## V2MoPt8 (C2/m)
r2SCAN meta-GGA results
field gradient Vzz (V): -1.65 ×10²¹ V/m²
field gradient's asymmetry (V): 0.97
quadrupole coupling size (V): 2.07 MHz
highest NQR line (V): 0.399 MHz
field gradient Vzz (Mo): 0.87 ×10²¹ V/m²

## Ce2RhN3 (Immm)
r2SCAN meta-GGA results
states at the Fermi level: 0.47 per eV per atom

## V5Mn4Fe (P4/mmm)
r2SCAN meta-GGA results
nearest neighbours (V–Fe): 2.57 Å
nearest neighbours (V–Mn): 2.57 Å

## C12H28Cs2MgN12O22 (P-1)
HSE06 hybrid DFT results
calculated band gap: 6.06 eV